With DFT-r2SCAN, we obtain for CsLiMgS2 (space group C2/m) a cell volume (20 atoms) of 503.2 Å³.
With Stillinger-Weber (force field), we obtain for trigonal CdHg₂Se₃ (space group P3m1) a volume of the conventional unit cell (6 atoms) of 168.0 Å³ and a volume per atom of 27.99 Å³.